Simulation summary

Ge1 N2 P1 Ti4 (space group P$\bar{6}$m2, #187) was studied in r²SCAN, where its interband ε$_{2}$ at 0.5 eV equals 70, its interband ε$_{2}$ at 0.75 eV equals 43, its interband ε$_{2}$ at 1 eV equals 33, its interband ε$_{2}$ at 1.25 eV equals 30, its interband ε$_{2}$ at 1.5 eV equals 26 and its interband ε$_{2}$ at 2 eV equals 24.

Ga3 Pt4 Y2 (space group Cmce, #64) was studied in r²SCAN, where its reflectivity at 450 nm equals 44 %, its reflectivity at 550 nm equals 51 %, its reflectivity at 633 nm equals 53 % and its reflectivity at 650 nm equals 54 %.

Fe1 Ga1 O6 Ru1 (space group P$\bar{3}$1c, #163) was studied in HSE, where its calculated energy gap equals 0.00 eV.

Within r²SCAN, K7Ag5Sb4O16 (space group P2) is found to have a calculated energy gap of 1.52 eV.